When PdCa₂Sb [P2₁/m] is calculated with r²SCAN+rVV10, the Fermi-level DOS projected onto Ca 3d orbitals (per eV per Ca atom) is 0.37, the Fermi-level DOS projected onto Pd 4d orbitals (per eV per Pd atom) is 0.13, the Fermi-level DOS projected onto Sb 5s orbitals (per eV per Sb atom) is 0.031 and the Fermi-level DOS projected onto Sb 5p orbitals (per eV per Sb atom) is 0.51.
We ran r2SCAN meta-GGA on LaY2Ni2B2N3 [I4/mmm] and found that its Fermi-level DOS projected onto La 5d orbitals (per eV per La atom) is 0.20, its Fermi-level DOS projected onto La 4f orbitals (per eV per La atom) is 0.038, its Fermi-level DOS projected onto Y 4d orbitals (per eV per Y atom) is 0.40, its Fermi-level DOS projected onto Ni 3d orbitals (per eV per Ni atom) is 0.44, its Fermi-level DOS projected onto B 2p orbitals (per eV per B atom) is 0.23 and its Fermi-level DOS projected onto N 2p orbitals (per eV per N atom) is 0.099.
When AgIrLa₂ [Pnma] is calculated with r2SCAN meta-GGA, the Fermi-level DOS projected onto La 5d orbitals (per eV per La atom) is 0.99, the Fermi-level DOS projected onto La 4f orbitals (per eV per La atom) is 0.077, the Fermi-level DOS projected onto Ir 5d orbitals (per eV per Ir atom) is 0.20 and the Fermi-level DOS projected onto Ag 4d orbitals (per eV per Ag atom) is 0.046.
We ran r²SCAN+rVV10 on La₆P₅Te [C2/m] and found that its Fermi-level DOS projected onto La 5d orbitals (per eV per La atom) is 0.31, its Fermi-level DOS projected onto La 4f orbitals (per eV per La atom) is 0.035, its Fermi-level DOS projected onto P 3p orbitals (per eV per P atom) is 0.053, its Fermi-level DOS projected onto Te 5s orbitals (per eV per Te atom) is 0.001 and its Fermi-level DOS projected onto Te 5p orbitals (per eV per Te atom) is 0.042.
We ran r2SCAN meta-GGA on ordered Mg₀.₈Zn₀.₂ [I4/m] and found that its Fermi-level DOS projected onto Zn 3d orbitals (per eV per Zn atom) is 0.006.
When Pd₂CaSi [Pnma] is calculated with r2SCAN meta-GGA, the Fermi-level DOS projected onto Ca 3d orbitals (per eV per Ca atom) is 0.25, the Fermi-level DOS projected onto Pd 4d orbitals (per eV per Pd atom) is 0.20 and the Fermi-level DOS projected onto Si 3p orbitals (per eV per Si atom) is 0.52.
We ran r²SCAN+rVV10 on HfIn₃Y₃Te₈ [R-3m] and found that its Fermi-level DOS projected onto Y 4d orbitals (per eV per Y atom) is 0.11, its Fermi-level DOS projected onto In 5s orbitals (per eV per In atom) is 0.015, its Fermi-level DOS projected onto In 5p orbitals (per eV per In atom) is 0.009, its Fermi-level DOS projected onto Hf 5d orbitals (per eV per Hf atom) is 0.24, its Fermi-level DOS projected onto Te 5s orbitals (per eV per Te atom) is 0.001 and its Fermi-level DOS projected onto Te 5p orbitals (per eV per Te atom) is 0.015.
We ran r2SCAN meta-GGA on AlPt₄Ni₃ [I4/mmm] and found that its Fermi-level DOS projected onto Ni 3d orbitals (per eV per Ni atom) is 1.23, its Fermi-level DOS projected onto Pt 5d orbitals (per eV per Pt atom) is 0.45 and its Fermi-level DOS projected onto Al 3p orbitals (per eV per Al atom) is 0.16.
We ran r2SCAN meta-GGA on Y₇S [Cmcm] and found that its Fermi-level DOS projected onto Y 4d orbitals (per eV per Y atom) is 0.63 and its Fermi-level DOS projected onto S 3p orbitals (per eV per S atom) is 0.043.
When Cu₂IrY₂ [C2/m] is calculated with r2SCAN meta-GGA, the Fermi-level DOS projected onto Y 4d orbitals (per eV per Y atom) is 0.64, the Fermi-level DOS projected onto Ir 5d orbitals (per eV per Ir atom) is 0.33 and the Fermi-level DOS projected onto Cu 3d orbitals (per eV per Cu atom) is 0.084.
When In₂ZnPdRh₂Zr₃ [Amm2] is calculated with r2SCAN meta-GGA, the Fermi-level DOS projected onto Zr 4d orbitals (per eV per Zr atom) is 0.88, the Fermi-level DOS projected onto Rh 4d orbitals (per eV per Rh atom) is 0.43, the Fermi-level DOS projected onto Pd 4d orbitals (per eV per Pd atom) is 0.21, the Fermi-level DOS projected onto Zn 3d orbitals (per eV per Zn atom) is 0.010, the Fermi-level DOS projected onto In 5s orbitals (per eV per In atom) is 0.033 and the Fermi-level DOS projected onto In 5p orbitals (per eV per In atom) is 0.62.
We ran r2SCAN meta-GGA on Ag₉Pd₃Sr [C2/m] and found that its Fermi-level DOS projected onto Sr 4d orbitals (per eV per Sr atom) is 0.33, its Fermi-level DOS projected onto Pd 4d orbitals (per eV per Pd atom) is 0.26 and its Fermi-level DOS projected onto Ag 4d orbitals (per eV per Ag atom) is 0.044.